Simulation summary

* Ca2Sn3As (space group Cm): HSE06 cell volume V 647.9 Å³, number of formula units Z 4